Simulation summary

When Ti₂NbCN₂ in #139 (on the lattice of Ti2HfCN2) is calculated with DFT (PBEsol), the density of states within about 0.2 eV of the Fermi level is 0.366 states/eV per atom, the Drude plasma energy (mean over directions) is 6.272 eV, the Drude plasma energy (in the basal plane) is 7.037 eV, the Drude plasma energy (along c) is 4.357 eV, the resistivity times mean free path, ρλ (mean over directions) is 8.413 10⁻¹⁶ Ω m² and the resistivity times mean free path, ρλ (in the basal plane) is 6.788 10⁻¹⁶ Ω m². We ran revPBE on CoCuAl3 in P3m1 and found that its density of states within about 0.2 eV of the Fermi level is 0.271 states/eV per atom.